[PBE0] monoclinic Ga2O3: theoretical direct band gap = 4.90 eV, volumetric mass density = 5.92 g/cm^3, E_compound − E_competing phases = -316 meV atom⁻¹; vs experiment: smallest direct gap 4.9 eV (β, ARPES), density 5.96 g/cm³ (β)
[GW (G0W0 from r2SCAN)] monoclinic CdCu2GeSSe3 [Cm, monoclinic]: Z(VBM) = 0.66, quasiparticle weight at the conduction band minimum = 0.72
[r²SCAN] amorphous Hf-Sc-O (cation ratio Hf:Sc = 62:38) (remark: a learned potential made the glass): ε(0) = 20.9
[GGA-PBEsol] In3AlSb4 [P3m1]: lowest zone-center optical phonon frequency (negative if imaginary) = 27.28 cm⁻¹, mean phonon thermal conductivity κ_ph at a temperature of 300 K = 8.471 W/m-K, lattice thermal conductivity κ_⊥ (normal to c) at 300 K = 9.277 W/m-K, mean phonon thermal conductivity κ_ph at 300 K, excluding phonon-isotope scattering = 8.520 W/m-K
[HSE] monoclinic NaO8TlW2 [P2/c, monoclinic]: theoretical direct band gap = 3.94 eV, theoretical energy gap including spin-orbit interaction = 3.91 eV, theoretical lowest direct bandgap including spin-orbit interaction = 3.94 eV
[r²SCAN] monoclinic Ag4Al8Ga [Pm, monoclinic] (remark: metallic, and in good metals electrons carry most of the heat): longitudinal sound velocity v_L = 4.55 km/s, transverse elastic wave velocity v_t = 2.02 km/s, mean acoustic wave velocity = 2.28 km/s, Debye temp. = 264 K, glass limit of κ_lat = 0.72 W/m-K
[r2SCAN+rVV10] rhombohedral As2BiSn [R3m, rhombohedral]: electronic DOS at the Fermi energy = 0.51 per eV per atom
[r²SCAN] Ti4PdIn [P4/mmm]: average net Bader charge per Ti atom = 0.63 e, average net Bader charge per Pd atom = -1.55 e, average net Bader charge per In atom = -0.96 e
[HLE17] YAB (Al3B4O12Y) [R32, rhombohedral], pressurized to 12 GPa (remark: doubtful): directionally averaged hole effective mass (harmonic mean) = 9.010 m₀
[PBEsol+SOC] hexagonal AuIn3Ir2Y3 [P-62m, hexagonal]: intrinsic resistivity at 300 K = 53.0 uOhm cm
[r²SCAN] ZrTaSb [Pnma]: atomic volume = 20.8 Å3/atom
[GGA-PBEsol] trigonal AlGaNP [P3m1, trigonal], uniaxial strain ε = +4.5% along [0001]: lowest zone-center optical phonon frequency (negative if imaginary) = 115.7 cm⁻¹
[r²SCAN] NaPb2O4 [R-3m]: net magnetization = 0.00 μB per atom
[r²SCAN] Sc2Cr4Ga3N3 [C2/c]: conduction-band effective mass at 14° from the a axis = 1.1 m₀, conduction-band effective mass along b = 1.6 m₀, electron effective mass at 14° from the normal to the ab plane = 1.7 m₀
[r²SCAN] monoclinic CaGeMgSi2 [Pm, monoclinic]: volumetric mass density = 2.768 g/cm^3, average distance from each atom to its closest neighbor = 2.569 Å, unit cell dimension a = 6.744 Å, unit-cell parameter b = 4.197 Å, c-axis length = 8.191 Å, conventional-cell β = 90.51 deg
[r²SCAN] orthorhombic ScSi [Amm2, orthorhombic]: volumetric mass density = 3.16 g/cm^3, E_compound − E_competing phases = 131 meV atom⁻¹, energy of cohesion = 5.08 eV per atom, density of states at the Fermi energy = 0.58 per eV per atom; vs experiment: ScSi (Cmcm): density 3.363 g/cm³ (X-ray)
[r²SCAN] Ba2Mg [I4/mmm]: atomic volume = 50.7 Å3/atom
[GGA-PBEsol] monoclinic Ag2O6PV [C2/m, monoclinic], pressurized to 4 GPa: average high-frequency dielectric constant = 5.495, static refractive index n(0) averaged over directions = 2.344
[r²SCAN] V4ZnC2Sb [P-6m2]: maximum spin moment within an atomic sphere = 0.67 μB
[r²SCAN] SrMg2Zn2Ge2 [R-3m]: bandwidth of hyperbolic dispersion = 0.00 eV, mean imaginary part of the interband dielectric function from 800 to 2500 nm = 18
[HSE06+SOC] cubic AlO2Rb [Fd-3m, cubic], holes: thermopower S with 1e+18 carriers/cm³ at 900 K = 840 μV/K, thermopower S with 1e+19 carriers/cm³ at 900 K = 642 μV/K, thermopower S with 1e+20 carriers/cm³ at 900 K = 443 μV/K, thermopower S with 1e+21 carriers/cm³ at 900 K = 244 μV/K
[r2SCAN with HSE06 band edges] m-O2Zr, Va_O, on the 4e position, fractional coordinates 0.43, 0.17, 0.66 (remark: further charges may be stable): E_ZPL (hole capture, initial charge +1) = 3.55 eV, avg. phonon energy (h⁺ capture at q = +1) = 53 meV, PL peak position for radiative hole capture by the +1 charge state = 2.53 eV
[r²SCAN] tetragonal AgCu2PS4 [I-42m, tetragonal]: stiffness coefficient c11 = 105 GPa, stiffness coefficient c12 = 70.9 GPa, stiffness coefficient c13 = 65.9 GPa, stiffness coefficient c33 = 93.3 GPa, stiffness coefficient c44 = 30.8 GPa, stiffness coefficient c66 = 40.9 GPa
[r²SCAN] Hf4ZnGe [P4/mcc]: Hf 5d partial density of states at the Fermi level per eV per Hf atom = 1.04, Zn 3d partial density of states at the Fermi level per eV per Zn atom = 0.026, Ge 4s partial density of states at the Fermi level per eV per Ge atom = 0.027, Ge 4p partial density of states at the Fermi level per eV per Ge atom = 0.19